First-principles data

crystal	symmetry	method	result
Y3Fe4Ni2Ge3Si3	Imm2	r²SCAN	unit-cell volume 476.1 Å³; number of atoms in the cell 30
CdSiH6	R-3	PET-MAD-S 1.6 (machine-learned potential)	unit-cell volume (hexagonal axes) 248.4 Å³; number of atoms in the cell 24
In4P2AsSb	P-4m2	r²SCAN	unit-cell volume 228.8 Å³; number of atoms in the cell 8
LaAu3In4	P4/mmm	PBEsol	unit-cell volume 186.5 Å³; number of formula units Z 1; volume per atom 23.31 Å³
NaCaRhCl6	P-31c	r2SCAN+rVV10	unit-cell volume (18 atoms) 433.4 Å³; volume per atom 24.08 Å³
Gd3O4	Pmn21	r²SCAN	unit-cell volume 234.6 Å³; number of atoms in the cell 14
WPdNi	Cmcm	r²SCAN	unit-cell volume 161.6 Å³; number of formula units Z 4; volume per atom 13.47 Å³
YPd6Al	P4/mmm	r²SCAN	unit-cell volume (8 atoms) 126.9 Å³
platinum(II) sulfide	P42/m	PBEsol	unit-cell volume 269.6 Å³; number of atoms in the cell 16; volume per atom 16.85 Å³
MgCd7O8	R3m	PBEsol+D3	unit-cell volume (hexagonal axes, 48 atoms) 740.8 Å³
double perovskite Ba2InSbO6	-	OFR2	unit-cell volume (Z = 4) 567.3 Å³
Ga6PSb5	Cm	r²SCAN	unit-cell volume 654.5 Å³; number of formula units Z 2
MgZnAsF	P-6m2	PBE+D3	unit-cell volume (4 atoms) 76.56 Å³
W5Mo3	P4/mmm	MACE-MPA-0 (machine-learned potential)	unit-cell volume 127.1 Å³; number of atoms in the cell 8
Nb2W3C2N3	P3m1	r2SCAN+SOC	unit-cell volume (Z = 1) 105.8 Å³
In4PSb3	P-4m2	PBEsol	unit-cell volume 257.1 Å³; number of formula units Z 1
RbMo6Se7	R-3	r²SCAN	unit-cell volume (hexagonal axes) 2018 Å³; number of atoms in the cell 84
Ti2V2CN3	Cmmm	HISS	unit-cell volume (Z = 2) 142.7 Å³
NbMo2Se4Te2	P3m1	rev-vdW-DF2	unit-cell volume 207.8 Å³; number of atoms in the cell 9
Sr2HfZrO6	I4/m	PBEsol	unit-cell volume 272.1 Å³; number of formula units Z 2; volume per atom 13.60 Å³
NaTlF4	R-3m	LDA	unit-cell volume (hexagonal axes) 229.3 Å³; number of formula units Z 3
LuSBr	Pmmn	r2SCAN+D4	unit-cell volume 169.3 Å³; number of atoms in the cell 6; volume per atom 28.21 Å³
Mg8IrBi2	C2/m	r²SCAN	unit-cell volume (22 atoms) 502.0 Å³; volume per atom 22.82 Å³
Ag2HfTeO6	R3	r²SCAN	unit-cell volume (hexagonal axes) 417.3 Å³; number of atoms in the cell 30
ScAlN2	Pna21	PBE	unit-cell volume (16 atoms) 197.8 Å³; volume per atom 12.36 Å³
La4Sc4SeS	C2/m	r2SCAN+rVV10	unit-cell volume (20 atoms) 552.1 Å³
Y2Ag3	I4/mmm	r²SCAN	unit-cell volume 223.4 Å³; number of atoms in the cell 10
Ba2ZrTiO6	Fm-3m	PBE	unit-cell volume 559.8 Å³; number of formula units Z 4
Mg2CdAs2	Pm	r2SCAN+rVV10	unit-cell volume 216.6 Å³; number of formula units Z 2
SrLa2P	R3m	MACE-MPA-0 (machine-learned potential)	unit-cell volume (hexagonal axes) 465.2 Å³; number of formula units Z 3
Hf2SSeTe2	Pmm2	MACE-MPA-0 (machine-learned potential)	unit-cell volume (12 atoms) 353.0 Å³; volume per atom 29.42 Å³
Ga3AlAsP2Sb	Cm	PBE	unit-cell volume 379.4 Å³; number of formula units Z 2